Computed values

CaMg2P2 [No. 164] was studied in r2SCAN shifted to the HSE06 gap, where its long-wavelength refractive index equals 2.63, its high-frequency dielectric constant equals 6.91, its n at 589 nm equals 2.86, its long-wavelength refractive-index anisotropy equals 0.051, its optical anisotropy Δn (589 nm) equals 0.070 and its E_onset (direct absorption, α = 1/μm) equals 3.21 eV.
Na2Y2HfS6 [No. 12] was studied in r2SCAN shifted to the HSE06 gap, where its long-wavelength refractive index equals 2.28, its high-frequency dielectric constant equals 5.20, its n at 589 nm equals 2.41, its long-wavelength refractive-index anisotropy equals 0.173, its optical anisotropy Δn (589 nm) equals 0.221 and its reciprocal dispersive power equals 12.
Ag3CuS2 [I41/a] was studied in r2SCAN shifted to the HSE06 gap, where its long-wavelength refractive index equals 2.84, its high-frequency dielectric constant equals 8.08, its n at 589 nm equals 3.33, its long-wavelength refractive-index anisotropy equals 0.057, its optical anisotropy Δn (589 nm) equals 0.214 and its E_onset (direct absorption, α = 1/μm) equals 2.12 eV.
Within r2SCAN+U shifted to the HSE06 gap, SrCo6O11 [P63/mmc] is found to have a long-wavelength refractive index of 3.12, a high-frequency dielectric constant of 9.76, a n at 589 nm of 3.82, a long-wavelength refractive-index anisotropy of 0.137, an optical anisotropy Δn (589 nm) of 0.028 and an E_onset (direct absorption, α = 1/μm) of 1.31 eV.
Within r2SCAN shifted to the HSE06 gap with spin–orbit coupling, AgInZrTe3 [No. 11] is found to have a long-wavelength refractive index of 4.58, a high-frequency dielectric constant of 21.0, a n at 589 nm of 3.85, a long-wavelength refractive-index anisotropy of 0.948, an optical anisotropy Δn (589 nm) of 0.219 and an E_onset (direct absorption, α = 1/μm) of 0.32 eV.
Within r2SCAN shifted to the HSE06 gap, Mg6HfO8 [No. 225] is found to have a long-wavelength refractive index of 1.76, a high-frequency dielectric constant of 3.11, a n at 589 nm of 1.78, a reciprocal dispersive power of 56, an E_onset (direct absorption, α = 1/μm) of 6.24 eV and a theoretical absorption threshold measured from the band-gap energy of 0.05 eV.
CrTiVSe4 [No. 8] was studied in r2SCAN shifted to the HSE06 gap, where its long-wavelength refractive index equals 3.57, its high-frequency dielectric constant equals 12.7, its n at 589 nm equals 3.59, its long-wavelength refractive-index anisotropy equals 0.221, its optical anisotropy Δn (589 nm) equals 1.948 and its E_onset (direct absorption, α = 1/μm) equals 1.38 eV.